{"formula": "spinel MgSc₂Se₄", "xc": "GGA-PBEsol", "unit-cell volume (Z = 8) [Å³]": 1364}
{"formula": "ordered AlP₀.₂As₀.₆Sb₀.₂", "sg": "R3m", "xc": "GFN1-xTB (tight binding)", "unit cell volume (hexagonal axes) [Å³]": 666.3, "number of atoms in the cell": 30}
{"formula": "hexagonal CdTe", "sg": "P6₃mc", "xc": "r2SCAN+SOC", "unit cell volume [Å³]": 141.1, "number of atoms in the cell": 4}
{"formula": "Ga₂AlSbTe₆", "sg": "P1", "xc": "r2SCAN+rVV10", "unit-cell volume [Å³]": 649.6, "number of atoms in the cell": 20}
{"formula": "PbCrO₄", "sg": "P2₁/c", "xc": "GGA-PBEsol", "unit-cell volume [Å³]": 346.5, "number of atoms in the cell": 24, "volume per atom [Å³]": 14.44}
{"formula": "TbRu2Al2B", "sg": "P4/mmm", "xc": "r²SCAN", "volume of the unit cell (Z = 1) [Å³]": 94.80}
{"formula": "Cs₂NiSb₂", "sg": "Imma", "xc": "r²SCAN", "cell volume (Z = 4) [Å³]": 1325}
{"formula": "Ba3Mo2O9", "sg": "R-3m", "xc": "HSE06", "cell volume V (hexagonal axes, Z = 3) [Å³]": 590.6}
{"formula": "CsZnAgS₂", "sg": "Cmme", "xc": "r²SCAN", "unit cell volume [Å³]": 531.3, "number of formula units Z": 4}
{"formula": "Ge₅S₆", "sg": "C2/m", "xc": "GGA-PBEsol", "unit cell volume [Å³]": 420.2, "number of formula units Z": 2, "volume per atom [Å³]": 19.10}
{"formula": "CaMnNi₂P₂", "sg": "P3̄m1", "xc": "r²SCAN", "volume of the conventional unit cell (Z = 1) [Å³]": 88.44}
{"formula": "1T-HfSe₂", "xc": "PBE+D3(BJ)", "cell volume (Z = 1) [Å³]": 72.66}
{"formula": "TaVWSi6", "sg": "Fmm2", "xc": "rSCAN", "conventional cell volume (Z = 4) [Å³]": 488.0}
{"formula": "SrAg2Si2", "sg": "I4/mmm", "xc": "GGA-PBEsol", "volume of the conventional unit cell (10 atoms) [Å³]": 195.4}
{"formula": "GeSi₃C₃Sn", "sg": "P3m1", "xc": "GGA-PBE", "conventional cell volume [Å³]": 114.2, "number of formula units Z": 1, "volume per atom [Å³]": 14.28}
{"formula": "CaIr₄P₃", "sg": "P4/mmm", "xc": "r²SCAN", "volume of the unit cell (8 atoms) [Å³]": 121.9}
{"formula": "BaHfSnTe₅", "sg": "P1̄", "xc": "r²SCAN", "cell volume [Å³]": 2343, "number of formula units Z": 8}
{"formula": "PdCl₂", "sg": "C2/m", "xc": "GGA-PBE", "volume of the unit cell [Å³]": 202.3, "number of atoms in the cell": 6}
{"formula": "SrHgF₄", "sg": "P4/mmm", "xc": "HSE06", "volume of the conventional unit cell [Å³]": 92.47, "number of formula units Z": 1}
{"formula": "Ba₂AgCu", "sg": "R3m", "xc": "LDA", "cell volume (hexagonal axes, 12 atoms) [Å³]": 403.2, "volume per atom [Å³]": 33.60}
{"formula": "Ti₄W₅", "sg": "I4/mmm", "xc": "LDA", "conventional cell volume [Å³]": 277.4, "number of atoms in the cell": 18}
{"formula": "Zr₂Be₃Si", "sg": "P6̄m2", "xc": "r²SCAN", "unit cell volume [Å³]": 83.88, "number of formula units Z": 1}
{"formula": "TlPtF₃", "sg": "Pm3̄m", "xc": "TM", "cell volume [Å³]": 80.85, "number of atoms in the cell": 5}
{"formula": "KTlAg₂Cl₆", "sg": "R3", "xc": "r2SCAN+rVV10", "volume of the unit cell (hexagonal axes) [Å³]": 784.5, "number of atoms in the cell": 30}
{"formula": "PtAg₄", "sg": "I4/m", "xc": "r²SCAN", "conventional cell volume [Å³]": 167.9, "number of atoms in the cell": 10}
{"formula": "Cd8SbAsP2I4", "sg": "P-4", "xc": "r2SCAN+rVV10", "unit cell volume (Z = 1) [Å³]": 533.8, "volume per atom [Å³]": 33.36}
{"formula": "AuCrGeTe₅", "sg": "Pm", "xc": "r2SCAN+rVV10", "conventional cell volume (16 atoms) [Å³]": 443.8}
{"formula": "Mg₃RuPd₂In₃", "sg": "P6̄2m", "xc": "SOGGA", "cell volume V (9 atoms) [Å³]": 161.9}
{"formula": "YScInN₃", "sg": "Pmmm", "xc": "PET-MAD-S 1.6+D3(BJ) (machine-learned potential)", "cell volume [Å³]": 153.3, "number of atoms in the cell": 12}
{"formula": "CsAuZnSe₂", "sg": "Cmme", "xc": "MACE-MPA-0 (machine-learned potential)", "unit cell volume (20 atoms) [Å³]": 627.6}
{"formula": "MgBe12C5N2", "sg": "R-3m", "xc": "r²SCAN", "unit cell volume (hexagonal axes, 60 atoms) [Å³]": 417.0}
{"formula": "cinnabar (HgS)", "xc": "MS-B86bl", "remark": "doubtful: it relaxed to a cell whose proportions differ from the given one's by over 8%", "unit-cell volume (6 atoms) [Å³]": 208.1}